[MACE-MPA-0 (machine-learned potential)] SrPbHf2O6 (Pmm2): unit cell volume (Z = 1) = 144.3 Å³, volume per atom = 14.43 Å³
[r2SCAN] SrLaAl2O5F (Cmcm): conventional cell volume (Z = 4) = 440.4 Å³, volume per atom = 11.01 Å³
[r2SCAN] Mg2GeSe4 (No. 121): conventional cell volume = 386.3 Å³, number of formula units Z = 2
[r2SCAN+rVV10] Ba11SnSiAs8 (No. 45): volume of the conventional unit cell = 2884 Å³, number of atoms in the cell = 84